DFT results

Li₂Nb₂SeS₃ in P3m1 by DFT (r2SCAN) -> constant-volume specific heat (Cv, 298 K) 0.465 J/g·K
RhPdBi₆ in C2/m by r2SCAN+rVV10 -> enthalpy of formation -0.14 eV/atom
Pnma Li3PO4(110) on Pna21 MgSiN2(120), fit 2 by r2SCAN+rVV10 -> work of separation per unit area 1.24 J m-2, smallest cross-interface atomic separation 1.79 Å, interface dipole (ID) -1.60 eV
KCeTe₄ in P4/nbm by r2SCAN+rVV10 -> first-neighbor distance r(Te–Te) 2.79 Å, first-neighbor distance r(Ce–Te) 3.29 Å, first-neighbor distance r(K–Te) 3.62 Å
Na₃Bi₃USe₈ in R3̄m by r2SCAN+rVV10 -> E_above_hull 16 meV atom⁻¹, cohesive energy (E_coh) 3.55 eV/atom, theoretical density 6.18 g/cm3, DFT+SOC formation energy -0.913 eV/atom
C₁₈H₁₂N₂O₄ in P1̄ by r2SCAN+rVV10 -> enthalpy of formation -0.13 eV/atom
Si₂S₃ in Pnma by r2SCAN+rVV10 -> magnetic moment 0.00 μB per atom
RhSn in P2₁3 by DFT (r2SCAN) -> L* 78, color coordinate a* -4, CIELAB b* 7, C* (CIELAB color) 8
Y₃Au in Pnma by DFT (r2SCAN) -> d ln M/d ln V 2.03, incompressibility K 51.2 GPa
hexagonal Mn3Ge in P63/mmc, -1.5% uniaxial strain along [0001] by DFT (PBEsol) -> magnetic moment 1.08 μB per atom; vs observed: unstrained Mn3Ge (D0_22, I4/mmm): saturation moment per atom 0.23 μB (298 K, composition Mn3.4Ge)
Mg3Au3Al2 in P63/mcm by DFT (r2SCAN) -> mean Bader effective charge Q_B of Mg 1.55 e, mean Bader effective charge Q_B of Au -2.48 e, mean Bader effective charge Q_B of Al 1.40 e
Cu₂ScCrO₄ in P3̄m1 by r2SCAN+U -> mean Cr spin magnetic moment including the spin polarization it induces 3 μB
Mn₃FePd₁₂ in P4/mmm by DFT (r2SCAN) -> Mn 3d projected DOS at the Fermi level (states/eV per Mn atom) 0.20, Fe 3d projected DOS at the Fermi level (states/eV per Fe atom) 0.60, Pd 4d projected DOS at the Fermi level (states/eV per Pd atom) 0.74
NiTe₂ in Pa3̄ by DFT (r2SCAN) -> DOS at the Fermi level 0.16 per eV per atom
KAlSb₄ in Pnma by strained cells' levels (r2SCAN, without spin-orbit coupling) -> deformation potential E_def of the valence band 2.7 eV
V₄MnAl in C2/m by DFT (r2SCAN) -> DOS at the Fermi level 0.77 per eV per atom
C₁₇H₁₃BrN₄O₂ in P1̄ by hybrid DFT (HSE06) -> calculated bandgap 3.35 eV
Ba₂Zn₃Se₅ in Cm by DFT (r2SCAN) -> enthalpy of formation -1.37 eV/atom
C14H16CoO9 in P-1 by r2SCAN+rVV10 -> mean Bader effective charge Q_B of Co 1.46 e, mean Bader effective charge Q_B of H 0.28 e, mean Bader effective charge Q_B of C 0.38 e, mean Bader effective charge Q_B of O -1.24 e
M'-type GdTaO₄, Ta 4f level, reference: tantalum, in space group 229 by DFT (r2SCAN) -> core-level-to-VBM binding energy difference 23.34 eV, core-level ΔE_b 1.74 eV, initial-state core-level shift -0.16 eV, relaxation contribution to the binding energy shift 1.90 eV
famatinite-type Cu₃SbSe₄ by PBEsol + SOC -> SC transition temperature (mu star = 0.10) 0.00 K, SC transition temperature (mu star = 0.16) 0.00 K
LaBi₅O₉ in Cm by r2SCAN+rVV10 -> volume per atom 16.4 Å³/atom
ScZnIn in P6̄2m, (101̄0) surface plane, 6.6 Å thick film by DFT (r2SCAN) -> avg. NN distance r_NN 2.825 Å, slab thickness between the outermost nuclei 5.026 Å, min. internuclear distance 2.776 Å
Fe₂AuAl in P4mm by DFT (r2SCAN) -> L* 78, color coordinate a* -1, CIELAB b* 3, C* (CIELAB color) 3